Simulation summary

hexagonal dilithium peroxide | r2SCAN meta-GGA | m$_{h}$* along the heaviest direction 4.35 m_0 | VB1–VB2 splitting at the VBM 0.18 eV | minimum CB to CB+1 separation ΔE$_{min}$ around the CBM 2.23 eV | smallest energy separation to the next band among states near the valence band maximum 0.00 eV | energy separation between the CBM and the opposite-spin conduction band edge 0.00 eV | absolute VBM offset between spin channels 0.00 eV
orthorhombic magnesium silicon nitride | r2SCAN meta-GGA | m$_{h}$* along the heaviest direction 3.16 m_0 | VB1–VB2 splitting at the VBM 0.00 eV | minimum CB to CB+1 separation ΔE$_{min}$ around the CBM 1.09 eV | smallest energy separation to the next band among states near the valence band maximum 0.00 eV | energy separation between the CBM and the opposite-spin conduction band edge 0.00 eV | absolute VBM offset between spin channels 0.00 eV
alpha-manganous sulfide | r2SCAN meta-GGA | m$_{h}$* along the heaviest direction 0.44 m_0 | VB1–VB2 splitting at the VBM 0.00 eV | minimum CB to CB+1 separation ΔE$_{min}$ around the CBM 0.86 eV | smallest energy separation to the next band among states near the valence band maximum 0.00 eV
NaBiO$_{2}$ (C2/c) | r2SCAN+rVV10 | m$_{h}$* along the heaviest direction 2.77 m_0 | VB1–VB2 splitting at the VBM 0.67 eV | minimum CB to CB+1 separation ΔE$_{min}$ around the CBM 1.55 eV | smallest energy separation to the next band among states near the valence band maximum 0.63 eV | heavier-carrier mean m* 0.78 m_0
Hg$_{2}$GeSe$_{4}$ (I$\bar{4}$2m) | r2SCAN+rVV10 | m$_{h}$* along the heaviest direction 0.78 m_0 | VB1–VB2 splitting at the VBM 0.00 eV | minimum CB to CB+1 separation ΔE$_{min}$ around the CBM 1.51 eV | smallest energy separation to the next band among states near the valence band maximum 0.00 eV
aluminium antimonate (Cmmm) | r2SCAN meta-GGA | m$_{h}$* along the heaviest direction 1.76 m_0 | VB1–VB2 splitting at the VBM 0.68 eV | minimum same-k energy spacing from the lowest conduction band to the next near the conduction band minimum 3.59 eV | smallest energy separation to the next band among states near the valence band maximum 0.60 eV
germanous chloride (P4$_{1}$2$_{1}$2) | r2SCAN meta-GGA | m$_{h}$* along the heaviest direction 9.85 m_0 | DOS effective mass m$_{d}$* for holes 1.80 m_0 | VB1–VB2 splitting at the VBM 0.00 eV | smallest energy separation to the next band among states near the valence band maximum 0.00 eV
NaCaYSe$_{3}$ (Imm2) | r2SCAN+rVV10 | m$_{h}$* along the heaviest direction 1.26 m_0 | VB1–VB2 splitting at the VBM 0.08 eV | minimum CB to CB+1 separation ΔE$_{min}$ around the CBM 1.30 eV | smallest energy separation to the next band among states near the valence band maximum 0.00 eV